DFT results

crystal, symmetry, case, method, remark, result
tetragonal HoNiSb2, "P4/nmm, tetragonal", -, r2SCAN, -, average partial charge on holmium by Bader partitioning 1.60 e; average partial charge on nickel by Bader partitioning -0.40 e; average partial charge on antimony by Bader partitioning -0.60 e
cubic HfCoPdGa, "F-43m, cubic", -, r2SCAN, -, D(EF) 0.33 per eV per atom
ZrTiNi2Ge4, P4mm, at 20 GPa, MS0, -, atomic volume 13.4 Å³/atom
"film of CaSnO3(0001) (R-3) on LaOF(001) (P4/nmm), coincidence cell 2", -, -, r²SCAN+rVV10 with HSE06 band edges, -, ΔEv (CaSnO3 relative to LaOF) -0.758 eV; ΔEc (CaSnO3 relative to LaOF) -2.35 eV
monoclinic IGZO, "P2/m, monoclinic", "(Va_{O} + Al_{Ga}) complex, ordered alloy structure", r2SCAN, -, binding energy Eb (positive = bound) for Al_{Ga} (q = 0) + Va_{O} (q = +2) -> (Al_{Ga}-Va_{O}) (q = +2) 0.08 eV; binding energy Eb (positive = bound) for Al_{Ga} (q = 0) + Va_{O} (q = 0) -> (Al_{Ga}-Va_{O}) (q = 0) 0.08 eV
trigonal Zr2TiS4Se2, "P3m1, trigonal", -, rev-vdW-DF2, -, atomic volume 22.1 Å³/atom
rhombohedral rhodium trifluoride, "R-3c, rhombohedral", T/K = 600, r2SCAN, -, κL 11 W/(m K); isotopically pure lattice thermal conductivity 11 W/(m K); lattice thermal conductivity at a crystallite size of 100 nm 8.5 W/(m K); lattice thermal diffusivity 3.4 mm²/s; constant-volume heat capacity 3.32 MJ/(m³ K); specific-heat-weighted anharmonic phonon linewidth in percent of frequency 4.1
rhombohedral Mg3MoO6, "R-3, rhombohedral", p-type conduction, r²SCAN + SOC, "The holes are so heavy that they may hop rather than move in bands, which the calculation assumes", thermoelectric power (TEP) at 300 K with doping of 1e+18 per cubic centimetre 775 μV K⁻¹; thermoelectric power (TEP) at 300 K with doping of 1e+19 per cubic centimetre 577 μV K⁻¹; thermoelectric power (TEP) at 300 K with doping of 1e+20 per cubic centimetre 378 μV K⁻¹; thermoelectric power (TEP) at 300 K with doping of 1e+21 per cubic centimetre 177 μV K⁻¹
orthorhombic TaNb2Ir, "Ama2, orthorhombic", -, r2SCAN, -, average partial charge on tantalum by Bader partitioning 0.74 e; average partial charge on niobium by Bader partitioning 0.78 e; average partial charge on iridium by Bader partitioning -2.29 e
rhombohedral LiNpNSe, "R-3m, rhombohedral", -, r2SCAN, -, me* (∥ ab) 2.4 m0
BaSc2Si3O10, P21/m, Sc on Ba's site, r²SCAN with HSE06 band edges, -, emission linewidth at 300 K for hole capture by the 0 charge state 0.68 eV
AgBiOSe, P4/nmm, -, r2SCAN, -, conduction-band Fröhlich electron–phonon coupling constant 0.931; polaron binding energy E_pol (electron) 24 meV; electron polaron effective mass 0.23 m0; hole polaron coupling constant (Froehlich alpha) 1.70; polaronic binding energy of a hole 45 meV; polaronic hole mass 0.79 m0
cubic PdCuZn2, "Fm-3m, cubic", lattice fixed to that of PdCuAl2, HISS, -, theoretical VBM–CBM gap 0.00 eV
trigonal Tl3YAs2O6, "P-3m1, trigonal", -, r2SCAN, -, E_above_hull 13 meV atom⁻¹; cohesive energy (E_coh) 4.46 eV atom⁻¹; volumetric mass density 7.11 g cm⁻³; formation energy per atom including spin-orbit coupling -1.655 eV atom⁻¹
cubic NiAlCr4S8, "F-43m, cubic", -, r2SCAN, -, bulk modulus B 95 GPa
orthorhombic ordered SrSi0.25Ge0.75, "Pmm2, orthorhombic", "Pb_{Ge} (site 3 of 3), site fraction 1/12", PBEsol, -, substitution energy 0.44 eV